Formula, Space group, Functional, Vibrational entropy at 50 K [J/(mol K)], Vibrational entropy at 100 K [J/(mol K)], Vibrational entropy at 200 K [J/(mol K)], Vibrational entropy at 298 K [J/(mol K)], Vibrational entropy at 600 K [J/(mol K)], Vibrational entropy at 1000 K [J/(mol K)]
cubic Ca2Ru2O7, Fd-3m, DFT (r2SCAN), 9, 45, 133, 210, 376, 510
orthorhombic CoPt3O6, Cmmm, r²SCAN+U, 11, 44, 116, 180, 325, 445
orthorhombic BaSrMnSe3, Pnma, r²SCAN+rVV10, 35.4, 98.4, 187.8, 244.8, 347.4, 423.6
Ti3Co20B6, Fm-3m, DFT (r2SCAN), 20, 128, 403, 626, 1088, 1444